Crystal; Symmetry; System; Method; Remark; Result
cubic CaInN₂Ni₆; Fm-3m, No. 225; -; r²SCAN; -; formation energy -0.1 eV/atom
Na2LuMoO4(PO4); Ibca; Na on Lu's site, in the growth that favours it most; r²SCAN with HSE06 band edges; further charges may be stable; formation energy with Fermi level in mid gap 0.81 eV
orthorhombic As₂O₆S; P2₁2₁2, No. 18; -; r²SCAN and r²SCAN+rVV10; -; "refractive indices for light polarised (along a) 1.826; refractive indices for light polarised (along b) 1.893; refractive indices for light polarised (along c) 1.706"
monoclinic Cl₄KRb₂Tl; P2/m, No. 10; -; r²SCAN+rVV10; -; "electrons per atom (filled shells, Tl 6p) 0.8; electrons per atom (filled shells, Cl 3p) 5.7; band centre from the valence band top (filled shells, Cl 3p) -1.41 eV"
antifluorite K₂Te; -; on the r2SCAN+rVV10 structure; HISS; -; theoretical band gap 3.3 eV
monoclinic CsHMoO₉P₂; P2₁/c, No. 14; -; r²SCAN; -; r2SCAN gap without the coupling 3.57 eV
monoclinic Ba₄Mg₂Sr₃; C2/m, No. 12; -; r²SCAN; -; volume 52 Å³/atom
MnPd(001) with a CuAl(001) overlayer; -; -; r²SCAN+rVV10; -; "work of separation 3.49 J/m²; shortest distance across 2.53 Å; contact potential 0.08 eV"
Mg3HfCu8; P3m1; -; r²SCAN; -; "width of hyperbolic range 0.00 eV; mean interband ε2 from 800 to 2500 nm 63"
tetragonal Fe₂O₃Pr₂S₂; I4/mmm, No. 139; -; r²SCAN; -; "Neel temperature without 4f moments 118 K; mean field temperature without 4f moments 295 K; Curie Weiss temperature without 4f moments -78 K; magnon bandwidth 52 meV; fastest magnon speed 15 km/s"
orthorhombic GeN₂Zn; -; -; GLLB-SC; -; theoretical excess of the least direct gap over the band gap in GLLB-SC 0.00 eV
MgAl2TiO6; R3; Al on Ti's site, in the growth that favours it most; r²SCAN with HSE06 band edges; -; "formation energy with Fermi level at valence band top (charge +2) 0.99 eV; formation energy with Fermi level at valence band top (charge -1) 2.84 eV"
triclinic C₂₀H₁₆F₈I₄O₄; P-1, No. 2; -; r²SCAN+rVV10; -; "electrons per atom (filled shells, C 2p) 2.5; band centre from the valence band top (filled shells, C 2p) -5.54 eV; electrons per atom (filled shells, H 1s) 0.7; band centre from the valence band top (filled shells, H 1s) -5.15 eV; electrons per atom (filled shells, O 2p) 4.5; band centre from the valence band top (filled shells, O 2p) -3.67 eV"
monoclinic Ag₂Ga₂SSe₃; C2, No. 5; selenium-site vacancy (VSe), site 4c at 0.24 0.24 0.27; r²SCAN with HSE06 band edges; -; emission width at 300 K (hole capture at charge -1) 0.27 eV
tetragonal AgAlSe₄Zn₂; I-42m, No. 121; (110) facet; r²SCAN; -; surface energy 0.4 J/m2
monoclinic Br₈C₁₂N₄S₂; C2/m, No. 12; -; DFT-LDA; doubtful: it includes the strain energy of another functional's geometry; formation energy 0.2 eV/atom